DFT-r2SCAN gives rhombohedral NpTi4S8 [R-3m, No. 166] a unit cell volume (hexagonal axes) of 810.8 Å³ and a number of formula units Z of 3. r2SCAN+U gives rhombohedral ZnTiW(PO4)3 [R3c, No. 161] a volume of the conventional unit cell (hexagonal axes, 108 atoms) of 1354 Å³ and a volume per atom of 12.54 Å³.